Q: What does r2SCAN meta-GGA give for tetragonal WIr2Zn (space group P4/mmm)?
A: The electronic density of states at the Fermi level N(EF) is 0.42 per eV per atom.

Task: estimate the r2SCAN meta-GGA result for orthorhombic La6Ni3Sn14 (space group Pmm2).
Answer: electronic density of states at the Fermi level N(EF) 0.38 per eV per atom

Q: What does r2SCAN meta-GGA give for orthorhombic Zr3Fe4Si4 (space group Immm)?
A: The electronic density of states at the Fermi level N(EF) is 0.48 per eV per atom.

Task: estimate the r2SCAN meta-GGA result for LaAu5Ge2 (space group Immm).
Answer: electronic density of states at the Fermi level N(EF) 0.34 per eV per atom

Q: What does r2SCAN+U give for NiAlIrO6 (space group P-31c)?
A: The electronic density of states at the Fermi level N(EF) is 0.31 per eV per atom.

Task: estimate the r2SCAN meta-GGA result for cubic EuPt2 (space group Fd-3m).
Answer: electronic density of states at the Fermi level N(EF) 1.00 per eV per atom

Q: What does r2SCAN meta-GGA give for rhombohedral Ca2Mg3In (space group R-3m)?
A: The electronic density of states at the Fermi level N(EF) is 0.59 per eV per atom.

Task: estimate the r2SCAN meta-GGA result for orthorhombic Y5Fe2Ag2 (space group Cmce).
Answer: electronic density of states at the Fermi level N(EF) 0.97 per eV per atom

Task: estimate the r2SCAN+rVV10 result for monoclinic Ca3LaNi2 (space group C2/m).
Answer: electronic density of states at the Fermi level N(EF) 0.82 per eV per atom

Task: estimate the r2SCAN meta-GGA result for Y2Ni5Zn5 (space group Pmmm).
Answer: electronic density of states at the Fermi level N(EF) 0.51 per eV per atom

Q: What does r2SCAN meta-GGA give for tetragonal Sc2TiAl9 (space group P4/mmm)?
A: The electronic density of states at the Fermi level N(EF) is 0.30 per eV per atom.

Task: estimate the r2SCAN meta-GGA result for tetragonal ZrPd15In4 (space group P4/mmm).
Answer: electronic density of states at the Fermi level N(EF) 0.59 per eV per atom